First-principles data

With r²SCAN, we obtain for PtIrKSb2 (space group P4/nmm) a total magnetic moment of 0.00 μB/formula unit. With r2SCAN+rVV10, we obtain for Ru3Te5 (space group C2/c) a total magnetic moment of 0.00 μB/formula unit. With r2SCAN+U+rVV10, we obtain for O3-nickel dioxide a magnetic moment of 0.00 μB per formula unit. Calculations on MnFeZnGa (space group I-4m2) with r²SCAN yield a magnetic moment of 5.37 μB per formula unit. With GGA-PBEsol, we obtain for Li4TaCo3O8 (space group R-3m) (remark: another spin order may be lower) a net moment per formula unit of 9.98 μB. With r2SCAN+rVV10, we obtain for Co4Ir5 (space group I4/mmm) (remark: not the ground state) a net moment per formula unit of 8.99 μB. Calculations on Pd2NiAu (space group P4/mmm) with PBEsol+SOC (remark: other calculations of this phase find no net moment) yield a total spin moment of 1.33 μB per formula unit. Calculations on SnNiMg2 (space group F-43m) with r2SCAN+rVV10 yield a net moment of 0.00 μB/formula unit. With LDA, we obtain for CaCu5-type lanthanum pentanickel (space group P6/mmm) a magnetic moment per formula unit of 0.01 μB. With r²SCAN, we obtain for Li3LaAs2 (space group Pbcn) a total magnetic moment of 0.00 μB/formula unit. Calculations on RhAl3O6 (space group R3) with r2SCAN+rVV10 yield a magnetic moment per formula unit of 0.00 μB. Calculations on Zn2Pd8Mn (space group C2/m) with r²SCAN yield a net moment per formula unit of 0.00 μB. With HSE06, we obtain for chalcopyrite LiInSe2 (space group I-42d) a net moment of 0.00 μB/formula unit. Calculations on Mn3GeAs4 (space group I-42m) with r²SCAN yield a net magnetic moment of 12.98 μB/formula unit. Calculations on BiTeI (space group C2/m) with r2SCAN+rVV10 yield a total spin moment per formula unit of 0.00 μB. Calculations on Si16BC14N (space group P1) with r²SCAN yield a magnetic moment per formula unit of 0.00 μB. Calculations on W6Ta3Na2H10 (space group I4/mmm) with r²SCAN yield a total spin moment of 0.00 μB per formula unit. Calculations on PdCd4Ag8Ge3Te12Se4 (space group Cm) with r2SCAN+rVV10 yield a net magnetisation of 0.00 μB per formula unit. Calculations on CuAu-I-type Ga2SbAs with HSE06+D3 yield a net magnetic moment of 0.00 μB/formula unit. With LDA, we obtain for GdPdAl (space group P-62m) a total spin moment per formula unit of 7.42 μB. With r2SCAN+rVV10, we obtain for Sn2HgLi2F12 (space group P312) a net magnetisation of 0.00 μB per formula unit. Calculations on AlFe2Mo (space group Fm-3m) with r²SCAN (remark: not the ground state; doubtful: the cell isn't fully relaxed) yield a magnetic moment of 2.61 μB/formula unit. Calculations on AlNi2LiO4 (space group I4/mmm) with r2SCAN+U yield a net magnetisation of 0.00 μB per formula unit. With r²SCAN, we obtain for NiCaO2 (space group Cmcm) a magnetic moment of 0.00 μB per formula unit. Calculations on AlLiSi2N4 (space group Pmn2_1) with GGA-PBE yield a net moment of 0.00 μB/formula unit. With r²SCAN, we obtain for Hf31CaC16N16 (space group Cm) a total magnetic moment of 0.00 μB per formula unit. With GGA-PBEsol, we obtain for Ni2Fe3 (space group C2/m) a magnetic moment of 9.13 μB per formula unit. With r2SCAN+rVV10, we obtain for AlCo2Si2 (space group P-3m1) a magnetic moment per formula unit of 0.00 μB. With HSEsol, we obtain for Be4Na2SiAs2 (space group I4/mmm) a total spin moment of 0.00 μB/formula unit. Calculations on Ga3Ni7 (space group C2/m) with r²SCAN (remark: the magnetic order is undecided) yield a magnetic moment of 0.00 μB/formula unit. Calculations on IrRuTiHf (space group Cmcm) with OFR2 yield a magnetic moment of 0.00 μB/formula unit. Calculations on ZnF2 (space group P-3m1) with HSE06+D3 yield a net moment per formula unit of 0.00 μB.